[r2SCAN] TaReOsAl (F-43m): calculated density = 16.12 g cm⁻³, energy above the convex hull of competing phases = 105 meV per atom, cohesion energy = 7.25 eV per atom, electronic DOS g(EF) = 0.57 per eV per atom
[r²SCAN+rVV10] glassy (HfO2)0.61(ZrO2)0.23(SrO)0.16 (remark: a learned potential made the glass): mass density (ρ) = 7.704 g cm⁻³, tensile modulus = 122.244 GPa, average cation coordination number = 6.486, average bond distance = 2.195 Å, per-atom formation energy = -3.672 eV per atom
[r²SCAN+rVV10] calcium metavanadate (CaV2O6) (Cmce): calculated density = 3.09 g cm⁻³, energy above the convex hull of competing phases = 10 meV per atom, cohesion energy = 6.06 eV per atom
[r²SCAN+rVV10] glassy (ZrO2)0.56(BaO)0.44 (remark: a learned potential made the glass): mass density (ρ) = 5.28 g cm⁻³
[r2SCAN] HoMgNi2As2 (P-3m1): calculated density = 7.91 g cm⁻³, energy above the convex hull of competing phases = 62 meV per atom, electronic DOS g(EF) = 0.49 per eV per atom
[r²SCAN+rVV10] PbHg32Be7Se40 (P-4), spin-paired calculation: calculated density = 7.72 g cm⁻³, cohesion energy = 2.36 eV per atom
[r²SCAN+rVV10] glassy (ZnO)0.491(SnO2)0.282(Al2O3)0.129(In2O3)0.098 (remark: a learned potential made the glass): mass density (ρ) = 5.69 g cm⁻³
[r2SCAN] NaLiYScSeS3 (R3m): calculated density = 3.36 g cm⁻³, energy above the convex hull of competing phases = 24 meV per atom, cohesion energy = 4.80 eV per atom